First-principles data

Compound & Space group & System & Theory & Remark & Result \\
\hline
RbSmS2 & R-3m & - & r²SCAN+rVV10 & 4f levels left out & energy above the convex hull 0.0 meV/atom; crystallographic density D_x 4.42 g/cm³ \\
SrCaIrGaO6 & Cm, #8 & - & r2SCAN & - & minimum distance from Sr to its nearest neighbors 2.433 Å; largest Sr–ligand distance in the first coordination shell 2.569 Å \\
BaLa2Se3 & P-3m1, #164 & +2.4% shear, axes [11-20] and [0001] & PET-MAD-S 1.6 (machine-learned potential) & - & ΔE vs. the undeformed cell 2.563 meV/atom; shear component of the stress tensor 1.093 GPa \\
PdAg2S & Cmcm & holes & HSE06 + SOC & - & maximum S²σ/τ at room temperature 0.40 ×10¹⁰ W/(m K² s); maximum S²σ/τ at 600 K 1.4 ×10¹⁰ W/(m K² s); maximum S²σ/τ at 900 K 2.9 ×10¹⁰ W/(m K² s) \\